Calculated properties

Within r2SCAN+U, Mn2Cr3O12 (P21/c, No. 14) is found to have an electron effective mass perpendicular to the ab plane of 12 m_e.
Within r2SCAN+rVV10, RbSb2S4 (P-1) is found to have an effective electron mass at 17° to the a direction of 0.23 m_e, an effective mass m_n* for electrons 3° away from [011] of 1.5 m_e and an effective mass m_n* for electrons 27° away from [1−11] of 2.2 m_e.
Within DFT (r2SCAN), cadmium orthogermanate (Cd2GeO4) (Fddd, No. 70) is found to have an effective electron mass in the c direction of 0.23 m_e, a m_e* along b of 0.26 m_e and an electron effective mass m_e* along the a direction of 0.26 m_e. In experiments on Cd2GeO4 (amorphous), the electron mass is 0.33 m_e.
Within DFT (r2SCAN), PrGeBO5 (P31) is found to have a m_e* (∥ ab) of 0.52 m_e and an effective electron mass in the c direction of 0.59 m_e.
RbLi6SbO6 (R-3m, No. 166) was studied in DFT (r2SCAN), where its m_e* (∥ ab) equals 0.47 m_e and its effective electron mass in the c direction equals 0.64 m_e.
stannite CuZn2GaSe4 (I-42m) was studied in DFT (r2SCAN), where its m_e* (∥ ab) equals 0.12 m_e and its effective electron mass in the c direction equals 0.12 m_e.
Within r2SCAN+rVV10, C12H23PSe (P-1, No. 2) is found to have an electron effective mass m* along a direction tilted 5° from the reciprocal axis a* of 0.97 m_e, an effective mass m_n* for electrons 16° away from [011] of 3.3 m_e and an effective mass m_n* for electrons 10° away from [01−1] of 4.7 m_e.
Within r2SCAN+rVV10, La6IrBr10 (P-1, No. 2) is found to have an electron m* at 12° relative to the c axis of 3.1 m_e, an effective mass m_n* for electrons 18° away from [1−10] of 6.4 m_e and an electron effective mass m* along a direction tilted 19° from the reciprocal axis b* of 12 m_e.
Within DFT (r2SCAN), NdSmO2Cl2 (P4mm) is found to have a m_e* (∥ ab) of 0.46 m_e and an effective electron mass in the c direction of 0.71 m_e.
Within r2SCAN+rVV10, Cs3AgSe (P21/m, No. 11) is found to have an effective electron mass at 6° to the a direction of 1.2 m_e and an electron mass transverse to that direction of 0.64 m_e.
6H-cadmium(II) iodide (P-3m1, No. 164) was studied in r2SCAN+rVV10, where its m_e* (∥ ab) equals 0.45 m_e and its effective electron mass in the c direction equals 1.5 m_e.
Within DFT (r2SCAN), Na2Sm2Ti3O10 (I4/mmm, No. 139) is found to have a m_e* (∥ ab) of 0.42 m_e.
Ca2UMoO6 (R3, No. 146) was studied in r2SCAN+U, where its m_e* (∥ ab) equals 3.2 m_e and its effective electron mass in the c direction equals 2.9 m_e.
Sr4Fe3MoO12 (P4/mmm, No. 123) was studied in r2SCAN+U, where its m_e* (∥ ab) equals 2.3 m_e and its effective electron mass in the c direction equals 0.45 m_e.
CaVF7 (P21/m, No. 11) was studied in DFT (r2SCAN), where its effective electron mass at 16° to the a direction equals 26 m_e and its electron mass transverse to that direction equals 13 m_e.
Within r2SCAN+rVV10, NaNpI4 (C2/m, No. 12) is found to have a m_e* along b of 4.8 m_e and an effective mass m_n* for electrons 10° away from [10−1] of 31 m_e.
lead monoxide (PbO) (P63mc, No. 186) was studied in r2SCAN+rVV10, where its m_e* (∥ ab) equals 0.60 m_e and its effective electron mass in the c direction equals 0.47 m_e.
Rb3CaMn2F9 (P-3m1, No. 164) was studied in r2SCAN+U, where its m_e* (∥ ab) equals 0.50 m_e and its effective electron mass in the c direction equals 0.51 m_e.
Within r2SCAN+U+rVV10, V2Br3Cl3 (P1, No. 1) is found to have a conduction-band effective mass at 17° to the b direction of 40 m_e.
Within DFT (r2SCAN), Sr2Pb2HoCu3O8 (P21/c) is found to have a m_e* along b of 0.71 m_e, an effective electron mass in the c direction of 0.72 m_e and an electron effective mass m_e* along the a direction of 2.6 m_e.
KRhAs2O7 (P-1, No. 2) was studied in DFT (r2SCAN), where its conduction-band effective mass at 8° to the b direction equals 0.70 m_e, its electron m* at 20° relative to the a–b plane normal equals 3.2 m_e and its effective electron mass at 22° to the a direction equals 14 m_e.
LaY2N3 (C2/m, No. 12) was studied in DFT (r2SCAN), where its conduction-band effective mass along the [101] axis equals 0.22 m_e, its m_e* along b equals 0.23 m_e and its conduction-band effective mass along the [10−1] axis equals 0.31 m_e.
Within r2SCAN+U, V6O7F5 (P1, No. 1) is found to have an effective mass m_n* for electrons 7° away from [1−11] of 3.8 m_e, an effective mass m_n* for electrons 28° away from [1−1−1] of 5.0 m_e and an effective mass m_n* for electrons 19° away from [110] of 7.7 m_e.
Within r2SCAN+rVV10, C9H9N5O (P-1, No. 2) is found to have an effective mass m_n* for electrons 12° away from [1−1−1] of 2.0 m_e, an effective mass m_n* for electrons 21° away from [110] of 3.9 m_e and an effective mass m_n* for electrons 25° away from [1−11] of 28 m_e.